{"compound": "MgCaRh2Ge2", "space_group": "P4mm", "method": "GGA-PBEsol", "minimum optical phonon frequency ω_min at the Γ point (imaginary modes negative) [cm⁻¹]": 130.2, "basal-plane resistivity due to electron-phonon scattering at 300 K [uOhm cm]": 37.38, "ρc (phonon-limited, 300 K) [uOhm cm]": 37.92, "EPC constant λ": 0.436, "conduction-electron mean free path at 300 K [nm]": 5.515}
{"compound": "La₅YIn₃", "space_group": "#193", "method": "r²SCAN", "In magnetic moment [μ_B]": -0.05}
{"compound": "SrCa₂BiN", "space_group": "#123", "system": "vanadium-for-calcium substitution, in the growth that favours it most", "method": "r²SCAN+rVV10 with HSE06 band edges", "remark": "further charges may be stable", "formation energy with the Fermi level at midgap [eV]": 2.07}
{"compound": "P4₂/mnm GeO₂(110) on Pm-3m RbAu(110)", "method": "r²SCAN+rVV10 with HSE06 band edges", "valence band discontinuity ΔEv (positive if higher in the film) [eV]": -4.07, "conduction band discontinuity ΔEc (positive if higher in the film) [eV]": -0.50}
{"compound": "C₁₂H₁₂CuN₂O₈", "space_group": "#2", "method": "r²SCAN+rVV10", "absolute difference between majority- and minority-spin VBM energies [eV]": 0.34, "onset of opposite-spin states above the bottom of the conduction band [eV]": 0.67}
{"compound": "Ca₂RuIrO₆", "space_group": "#12", "method": "r²SCAN", "mean-field estimate of the ordering temperature [K]": 244, "Weiss temperature [K]": -205, "magnon bandwidth [meV]": 96, "spin-wave velocity vsw (maximum) [km s⁻¹]": 33}
{"compound": "α-aluminium trifluoride", "system": "neutral Vac_Al, Al-rich", "method": "r²SCAN", "unrelaxed formation energy E_f [eV]": 19.86, "total moment difference (final − initial) [μ_B]": 3}
{"compound": "Zr3PdPt2Al3", "space_group": "P-62m", "method": "r²SCAN", "remark": "metallic, and in good metals electrons carry most of the heat", "bulk modulus divided by modulus of rigidity": 2.24, "longitudinal sound velocity [km s⁻¹]": 5.37, "transverse sound velocity [km s⁻¹]": 2.84, "mean acoustic wave velocity [km s⁻¹]": 3.18, "Debye temperature θD [K]": 363, "κL,min [W/(m K)]": 0.90}
{"compound": "CaV₂O₅", "space_group": "#59", "method": "PBEsol+DMFT at 600 K", "magnetic-ion share of the DOS at whichever edge of that gap has the smaller share [%]": 84}
{"compound": "Na₂BaSrBr₆", "space_group": "#146", "method": "HSE", "calculated min. direct gap [eV]": 5.64, "calculated Eg (with SOC) [eV]": 5.49, "calculated direct band gap with SOC [eV]": 5.49}
{"compound": "La₂Pd₂AsPO₂ (101)", "space_group": "#99", "system": "As-terminated, with PdO beneath and, on the other side, P-terminated, with PdO beneath", "method": "r²SCAN", "avg. surface energy γs [J m⁻²]": 0.87, "mean direction-averaged surface stress (tensile positive) [N/m]": 1.3}
{"compound": "CrMn₂C", "space_group": "#11", "method": "r²SCAN", "closest Cr–C contact distance [Å]": 2.03, "closest Mn–C contact distance [Å]": 2.06}
{"compound": "Ag0.25Cu0.75InSe2", "space_group": "I-42d", "system": "random alloy", "method": "r²SCAN+rVV10", "average volume per atom [A^3/atom]": 25.0}
{"compound": "FeSi-type chromium monosilicide", "method": "HSE06+D3", "ΔEf [eV/atom]": -0.14, "experiment": "formation enthalpy -15 kcal/mol, or -0.325 eV/atom (298 K)"}
{"compound": "AcBi₂O₄Br", "space_group": "#123", "method": "r²SCAN", "closest Bi–O contact distance [Å]": 2.27, "closest Ac–O contact distance [Å]": 2.57, "closest Bi–Br contact distance [Å]": 3.55}
{"compound": "Cr₃RhS₆", "space_group": "#148", "method": "r²SCAN and HSE06", "optical permittivity ε_opt": 11.9, "ionic dielectric constant": 3.39, "RI": 3.45, "n_max − n_min": 0.189, "reflectivity below the band gap": 0.303, "electronic dipole polarizability [Å³ per formula unit]": 32.0}
{"compound": "Hf2TiCrC4", "space_group": "C2/m", "method": "MACE-MPA-0 (machine-learned potential)", "VRH shear modulus G [GPa]": 173.1, "Hill-averaged Young's modulus [GPa]": 419.7, "Poisson's ratio from the Hill-averaged bulk and shear moduli": 0.212, "longitudinal sound speed in the polycrystalline material [km s⁻¹]": 7.005, "isotropic aggregate VS [km s⁻¹]": 4.234, "Debye temperature from elastic constants [K]": 629.4}
{"compound": "Ag2BeGeO4", "space_group": "I-4", "method": "r²SCAN", "C11 [GPa]": 191, "C12 [GPa]": 113, "C13 [GPa]": 111, "C33 [GPa]": 141, "C44 [GPa]": 28.3, "C66 [GPa]": 44.5}
{"compound": "CsPbI2Cl", "space_group": "P4/mmm", "method": "r²SCAN+rVV10", "principal component of the electric field gradient at the iodine site [×10²¹ V/m²]": 29.2, "ηQ(I)": 0.12, "magnitude of the I quadrupole coupling constant [MHz]": 485, "position of the highest-frequency peak in the iodine NQR spectrum [MHz]": 145, "principal component of the electric field gradient at the chlorine site [×10²¹ V/m²]": 9.58, "ηQ(Cl)": 0.00}
{"compound": "magnesium thioaluminate", "space_group": "#74", "method": "r²SCAN", "modulus of rigidity [GPa]": 48, "modulus of elasticity [GPa]": 123}
{"compound": "SrMn2F6", "space_group": "P-31m", "system": "(10-11) surface, 3.5 Å film", "method": "GGA-PBEsol", "E_vac − E_CBM [eV]": 2.42}
{"compound": "SrMn2P2", "space_group": "I4/mmm", "system": "at 600 K", "method": "r²SCAN", "κL along a in a single 100 nm grain [W/(m K)]": 2.4, "lattice thermal conductivity along the b axis within a single 100 nm grain [W/(m K)]": 2.4, "phonon thermal conductivity in the c direction inside one 100 nm grain [W/(m K)]": 1.1}
{"compound": "O3-lithium iron dioxide", "method": "r²SCAN + spin-orbit coupling", "magnetocrystalline anisotropy K [MJ/m³]": -1.57, "magneto-crystalline anisotropy energy E_MCA [meV per magnetic atom]": -0.36}
{"compound": "FeRu2Rh", "space_group": "I-4m2", "method": "GGA-PBEsol", "remark": "not the ground state", "DOS within ~0.2 eV of EF [states/eV per atom]": 1.223, "Fermi velocity averaged over the Fermi surface [10⁵ m/s]": 3.598, "degree of spin polarisation around EF [%]": 9.22, "maximum local spin moment [μ_B]": 2.112, "magnetocrystalline anisotropy energy (positive for an easy axis) [meV/atom]": 0.033, "volumetric magnetocrystalline anisotropy Kmc (positive for easy axis, negative for easy plane) [MJ/m³]": 0.414}